AlCuSiTe4 (110) (I-4); r2SCAN+rVV10 (remark: may be polar); surface energy γ 0.6 J/m2
Ni7Pt5 (C2/m); MEAM (force field); softest optical mode frequency at q = 0 (negative if unstable) 89.65 cm-1
Ca2Ba2P2Se (I4/mmm); r2SCAN+rVV10 shifted to the HSE06 gap; computed offset of the absorption onset above the band gap 0.17 eV; direct optical absorption onset E_onset at 10 μm⁻¹ 2.12 eV; direct optical absorption coefficient α at λ = 589 nm 9.7 per μm; limiting efficiency of a 0.5-micrometre-thick solar cell based on the direct absorption spectrum 26.6 %
Fe3VNb2 (P6_3/mmc); r²SCAN; worst-axis ρ_0λ 34.9 ×10⁻¹⁶ Ω m²
SrCaZnP2 (Cmc21); r²SCAN; constant-volume specific heat capacity at 298 K 0.454 J g⁻¹ K⁻¹
GdHCl (R-3m); r2SCAN+rVV10; E_form -1.7 eV atom⁻¹
Bi2AlBa7O2 (I4/mmm); MACE-MPA-0 (machine-learned potential) (remark: without LO-TO splitting); highest phonon wavenumber at q = 0 (without LO–TO splitting) 183 cm-1
ordered Ga0.75Al0.25N (Pm); r²SCAN; energy above hull (E_hull) 4 meV/atom; cohesive energy 4.80 eV atom⁻¹; ρ 5.45 g/cc
monoclinic HfO2, Cu in an interstitial position complexed with an Al atom occupying a Hf lattice site (Cu_i–Al_Hf); r²SCAN; charge-state transition level (+2/+3) referenced to the VBM -0.34 eV; charge-state transition level (+1/+2) referenced to the VBM 0.64 eV; charge-state transition level (0/+1) referenced to the VBM 2.09 eV; charge-state transition level (-2/0) referenced to the VBM 4.40 eV
ZnPdNd (P-62m); r²SCAN; imaginary part of the dielectric constant due to interband transitions at 3 eV 10; imaginary part of the dielectric constant due to interband transitions at 5 eV 5.9
Sn13O24 (P4_2/m), gap: G0W0, wavelength: 589, thickness: 500; an independent-particle absorption spectrum (r2SCAN, shifted to G0W0's gap); computed optical absorption edge minus bandgap 1.76 eV; refractive index at 589 nm 2.14; optical birefringence at 589 nm 0.183
TaSr2N3 (Cmc2_1), vacancy on the N sublattice (V_N), Wyckoff position 8b at (0.14, 0.2, 0.53), most favourable chemical potential limit for the defect; r2SCAN with HSE06 band edges (remark: further charges may be stable); defect formation energy at the valence band maximum (q = +2) -1.87 eV; defect formation energy at the valence band maximum (q = +1) -1.35 eV; defect formation energy at the valence band maximum (q = -1) 4.68 eV
Si, substitutional Pt dopant complexed with a substitutional Bi dopant (Pt_Si–Bi_Si); HSE06; charge-state transition level (0/+1) referenced to the VBM 0.50 eV; charge-state transition level (0/+1) under the CBM 0.64 eV
ordered HfW0.5Mo0.5Cr (C2/m); MACE-MPA-0 (machine-learned potential); E_form -0.1 eV atom⁻¹
SnCdMgO4 (Imma); r²SCAN; energy separation between the two highest valence bands 0.05 eV
Si0.2B0.72C0.08 glass (mass density 2.234 g cm⁻³); r2SCAN+rVV10 (remark: a learned potential made the glass; this method failed its lab check; its conductivities tend to be low); thermal conductivity at 100 K from Allen-Feldman theory 0.421 W/m-K; thermal conductivity at 150 K from Allen-Feldman theory 0.653 W/m-K; thermal conductivity at 200 K from Allen-Feldman theory 0.823 W/m-K; thermal conductivity at 250 K from Allen-Feldman theory 0.943 W/m-K; thermal conductivity at 400 K from Allen-Feldman theory 1.14 W/m-K; thermal conductivity at 500 K from Allen-Feldman theory 1.20 W/m-K
Pu2AgLiS4 (P2/m); r²SCAN; energy above hull (E_hull) 23 meV/atom; cohesive energy 4.48 eV atom⁻¹; ρ 6.96 g/cc; formation energy with SOC -1.618 eV atom⁻¹
In2AgCuSe2Te2 (P1); MACE-MPA-0 (machine-learned potential); softest optical mode frequency at q = 0 (negative if unstable) 39.91 cm-1
Tl2K2Se2S (C2/m); HSE06; computed energy gap 0.4 eV
SnLaCa2 (P4/mmm); r²SCAN; worst-axis ρ_0λ 39.3 ×10⁻¹⁶ Ω m²
Cr4WSc (F-43m); r²SCAN; number of electrons in occupied 3d states per Sc atom 1.9; occupied Sc 3d band centre relative to E_F -2.02 eV; number of electrons in occupied 5d states per W atom 4.9; occupied W 5d band centre relative to E_F -2.31 eV; number of electrons in occupied 3d states per Cr atom 5.2; occupied Cr 3d band centre relative to E_F -2.03 eV
In2Ca6N (Fm-3m); r²SCAN; slope of ln(magnetic moment) vs. ln(volume) -0.08; hydrostatic bulk modulus 34.7 GPa
WRh2O6 (P4_2/mnm), conduction electrons; HSE06+SOC; thermopower at 300 K for a doping level of 1e+18 cm⁻³ -444 μV/K; thermopower at 300 K for a doping level of 1e+19 cm⁻³ -251 μV/K; thermopower at 300 K for a doping level of 1e+20 cm⁻³ -93 μV/K; thermopower at 300 K for a doping level of 1e+21 cm⁻³ -53 μV/K
Zn7Ni5Sc (Imm2); r²SCAN; g(E_F) 0.45 per eV per atom